Calculated properties

Q: What does r2SCAN+rVV10 give for orthorhombic inverse perovskite Sr3SiO(100) on top of rhombohedral LaSb5O12(10-14)?
A: The shortest interatomic distance across the interface is 2.12 Å.